DFT results

cubic Mn5AuS8 (F-43m), 197Au Mössbauer parameters / r²SCAN / QS(Au): 0.00 mm/s